DFT results

Np2H2Br3Cl in P3m1, #156
functional: r2SCAN+rVV10
magnetic moment: 0.50 μB per atom

lanthanum nickel palladium germanide (La2Ni3PdGe4) in P-4m2, #115
functional: r2SCAN
states at the Fermi level: 0.60 per eV per atom

double perovskite LiLa2NbO6
functional: HSE06
calculated smallest direct gap: 5.171 eV

barium oxide (BaO2) in C2/c, #15, barium vacancy, equilibrated with the crystal's decomposition phases
functional: r2SCAN with HSE06 band edges
remark: further charges may be stable
formation energy with Fermi level at valence band top (charge -1): 3.21 eV
formation energy with Fermi level at valence band top (charge -2): 4.40 eV

beta-AgVO3 in Cm, electrons
functional: r2SCAN + spin-orbit coupling
Seebeck coefficient at 600 K (doping 1e+18 per cm³): -783 μV/K
Seebeck coefficient at 600 K (doping 1e+19 per cm³): -585 μV/K
Seebeck coefficient at 600 K (doping 1e+20 per cm³): -387 μV/K
Seebeck coefficient at 600 K (doping 1e+21 per cm³): -195 μV/K

4Hb-TaS2, +1.5% equibiaxial strain in (0001), other strain components zero
functional: rev-vdW-DF2
calculated band gap: 0.00 eV

YSn2 in Cmcm
functional: r2SCAN
superconducting gap: 0.052 meV
London penetration depth: 47 nm
coherence length: 2300 nm
Sommerfeld coefficient with phonon enhancement: 3.9 mJ/(K² mol of formula units)
states of both spins at Fermi level: 0.39 per eV per atom
plasma energy: 5.0 eV

gamma-Y2Si2O7, aluminum incorporated on the silicon sublattice
functional: r2SCAN with HSE06 band edges
remark: further charges may be stable
zero phonon line (electron capture at charge 0): 5.56 eV
relaxation energy (electron capture at charge 0): 1.08 eV
mean phonon energy (electron capture at charge 0): 62 meV
lower bound on the Huang Rhys factor (electron capture at charge 0): 17.5
classical barrier to nonradiative capture (electron capture at charge 0): 4.66 eV
emission peak if radiative (electron capture at charge 0): 4.48 eV

Y-Pd-Ag compound YPd4Ag in F-43m, #216
functional: r2SCAN
volume: 17.5 Å³ per atom

Ni in Fm-3m, (111) surface
functional: r2SCAN
remark: on (111)
barrier to splitting gaseous H2 in r2SCAN: 0.03 eV
barrier to splitting adsorbed H2 in r2SCAN: 0.04 eV
transition-state energy for splitting H2 in r2SCAN: -0.19 eV
energy of H2's fragments side by side in r2SCAN: -1.21 eV

LiFeCr4O8 in F-43m, at 300 K
functional: r2SCAN+U
median free path (heat carriers): 230 nm
median speed (heat carriers): 4.0 km/s
median lifetime (heat carriers): 44 ps

strontium silver antimonide (SrAgSb) in P6_3/mmc, #194
functional: r2SCAN+rVV10 shifted to the HSE06 gap
refractive index at long wavelengths: 3.49
electronic permittivity: 12.2
refractive index at 589 nm: 4.45
birefringence at long wavelengths: 0.535
birefringence at 589 nm: 0.227
onset of direct absorption at 1 per μm: 1.02 eV

Hf3Sb deposited on a-ZrO2
functional: r2SCAN
remark: a learned potential made the glass; this method failed a lab check: effective work function on HfO₂
effective work function: 3.698 eV

Ni-Pd-Pt compound NiPd2Pt in P4/mmm, #123
functional: r2SCAN
resistivity times mean free path along worst axis: 9.74 ×10⁻¹⁶ Ω m²
spin polarisation of current: 17 %

copper nickel iodide (CuNiI4) in C2, #5
functional: r2SCAN+U+rVV10
site moments (Cu): -0.10 μB
site moments (Ni): 1.50 μB

(110)-oriented rock-salt InTe surface, outermost layer half a layer of InTe, subsurface InTe
functional: r2SCAN+rVV10
outer atoms move out from slab middle (In): -0.21 Å
outer atoms move out from slab middle (Te): 0.05 Å